rhombohedral Sc$_{4}$PdZnAl$_{2}$ (R$\bar{3}$m, no. 166) by r2SCAN => average atomic basin volume of scandium from Bader analysis 12.1 Å³, average atomic basin volume of palladium from Bader analysis 27.5 Å³, average atomic basin volume of zinc from Bader analysis 23.2 Å³, average atomic basin volume of aluminum from Bader analysis 26.1 Å³
tetragonal Sc$_{2}$ZrAu$_{2}$ (P4/mbm, no. 127) by r2SCAN => average atomic basin volume of scandium from Bader analysis 11.4 Å³, average atomic basin volume of zirconium from Bader analysis 21.9 Å³, average atomic basin volume of gold from Bader analysis 29.3 Å³
orthorhombic VPtB (Cmcm, no. 63) by r2SCAN => average atomic basin volume of vanadium from Bader analysis 8.2 Å³, average atomic basin volume of platinum from Bader analysis 17.6 Å³, average atomic basin volume of boron from Bader analysis 7.7 Å³
orthorhombic Ba$_{3}$In$_{8}$Ge$_{3}$ (Immm, no. 71) by r2SCAN => average atomic basin volume of barium from Bader analysis 28.2 Å³, average atomic basin volume of indium from Bader analysis 29.0 Å³, average atomic basin volume of germanium from Bader analysis 27.3 Å³
monoclinic UTl$_{2}$Cl$_{6}$ (P2$_{1}$/c) by r²SCAN+U => average atomic basin volume of thallium from Bader analysis 32.4 Å³, average atomic basin volume of uranium from Bader analysis 18.8 Å³, average atomic basin volume of chlorine from Bader analysis 34.1 Å³
Tl2PuTa3O12 (R-3m) by r²SCAN+U => average atomic basin volume of thallium from Bader analysis 34.4 Å³, average atomic basin volume of plutonium from Bader analysis 12.9 Å³, average atomic basin volume of tantalum from Bader analysis 9.0 Å³, average atomic basin volume of oxygen from Bader analysis 15.2 Å³
orthorhombic Cu$_{2}$HgGeSe$_{2}$S$_{2}$ (Fmm2, no. 42) by r2SCAN => average atomic basin volume of copper from Bader analysis 14.6 Å³, average atomic basin volume of mercury from Bader analysis 24.9 Å³, average atomic basin volume of germanium from Bader analysis 15.1 Å³, average atomic basin volume of selenium from Bader analysis 27.4 Å³, average atomic basin volume of sulfur from Bader analysis 24.1 Å³
tetragonal Dy$_{5}$Ga$_{3}$ (I4/mcm, no. 140) by r2SCAN => average atomic basin volume of dysprosium from Bader analysis 21.4 Å³, average atomic basin volume of gallium from Bader analysis 32.0 Å³
monoclinic Sr$_{6}$P$_{2}$ON (C2/m, no. 12) by r²SCAN+rVV10 => average atomic basin volume of strontium from Bader analysis 20.3 Å³, average atomic basin volume of phosphorus from Bader analysis 45.1 Å³, average atomic basin volume of oxygen from Bader analysis 16.5 Å³, average atomic basin volume of nitrogen from Bader analysis 19.1 Å³
orthorhombic La$_{2}$Ni$_{3}$Al$_{5}$ (Cmc2$_{1}$, no. 36) by r2SCAN => average atomic basin volume of lanthanum from Bader analysis 21.0 Å³, average atomic basin volume of nickel from Bader analysis 23.4 Å³, average atomic basin volume of aluminum from Bader analysis 13.3 Å³
CaMg4Zn (Pmma) by r2SCAN => average atomic basin volume of calcium from Bader analysis 17.5 Å³, average atomic basin volume of magnesium from Bader analysis 18.4 Å³, average atomic basin volume of zinc from Bader analysis 53.1 Å³
tetragonal Ca$_{8}$In (I4/mmm, no. 139) by r2SCAN => average atomic basin volume of calcium from Bader analysis 34.0 Å³, average atomic basin volume of indium from Bader analysis 71.3 Å³
tetragonal SrMgAu$_{2}$Al (I$\bar{4}$m2, no. 119) by r2SCAN => average atomic basin volume of strontium from Bader analysis 19.5 Å³, average atomic basin volume of magnesium from Bader analysis 6.6 Å³, average atomic basin volume of gold from Bader analysis 36.8 Å³, average atomic basin volume of aluminum from Bader analysis 12.6 Å³
2H-NbTe2 (P63/mmc) by r²SCAN+rVV10 => average atomic basin volume of niobium from Bader analysis 16.0 Å³, average atomic basin volume of tellurium from Bader analysis 33.2 Å³
C14H12Br2S3 (P21212) by r²SCAN+rVV10 => average atomic basin volume of carbon from Bader analysis 10.5 Å³, average atomic basin volume of hydrogen from Bader analysis 6.8 Å³, average atomic basin volume of sulfur from Bader analysis 25.8 Å³, average atomic basin volume of bromine from Bader analysis 37.4 Å³
cubic NaSi$_{17}$ (Fd$\bar{3}$m, no. 227) by r2SCAN => average atomic basin volume of sodium from Bader analysis 14.2 Å³, average atomic basin volume of silicon from Bader analysis 22.1 Å³
tetragonal YTi$_{2}$Al$_{5}$ (I4/mmm, no. 139) by r2SCAN => average atomic basin volume of yttrium from Bader analysis 15.5 Å³, average atomic basin volume of titanium from Bader analysis 13.1 Å³, average atomic basin volume of aluminum from Bader analysis 19.9 Å³
tetragonal V$_{4}$MnRu$_{5}$ (P4/mmm, no. 123) by r2SCAN => average atomic basin volume of vanadium from Bader analysis 9.2 Å³, average atomic basin volume of manganese from Bader analysis 10.8 Å³, average atomic basin volume of ruthenium from Bader analysis 17.5 Å³
orthorhombic Ni$_{3}$Rh$_{2}$ (Immm, no. 71) by r2SCAN => average atomic basin volume of nickel from Bader analysis 10.6 Å³, average atomic basin volume of rhodium from Bader analysis 14.4 Å³
SrAu2Zn3 (C2/m) by r2SCAN => average atomic basin volume of strontium from Bader analysis 20.2 Å³, average atomic basin volume of gold from Bader analysis 28.5 Å³, average atomic basin volume of zinc from Bader analysis 15.4 Å³
monoclinic Sc$_{3}$Ti$_{2}$TaN$_{6}$ (C2/m, no. 12) by r2SCAN => average atomic basin volume of scandium from Bader analysis 8.6 Å³, average atomic basin volume of titanium from Bader analysis 8.0 Å³, average atomic basin volume of tantalum from Bader analysis 10.5 Å³, average atomic basin volume of nitrogen from Bader analysis 12.3 Å³
triclinic C$_{6}$H$_{16}$N$_{6}$NiS$_{2}$ (P$\bar{1}$, no. 2) by r²SCAN+rVV10 => average atomic basin volume of nickel from Bader analysis 15.0 Å³, average atomic basin volume of carbon from Bader analysis 7.9 Å³, average atomic basin volume of nitrogen from Bader analysis 12.8 Å³, average atomic basin volume of hydrogen from Bader analysis 5.5 Å³, average atomic basin volume of sulfur from Bader analysis 27.4 Å³
orthorhombic Ca$_{2}$LaPt (Pnma, no. 62) by r2SCAN => average atomic basin volume of calcium from Bader analysis 18.1 Å³, average atomic basin volume of lanthanum from Bader analysis 43.1 Å³, average atomic basin volume of platinum from Bader analysis 46.8 Å³
tetragonal Pd$_{6}$Pt$_{2}$Al (P4$_{2}$/mnm, no. 136) by r2SCAN => average atomic basin volume of palladium from Bader analysis 15.1 Å³, average atomic basin volume of platinum from Bader analysis 18.3 Å³, average atomic basin volume of aluminum from Bader analysis 5.7 Å³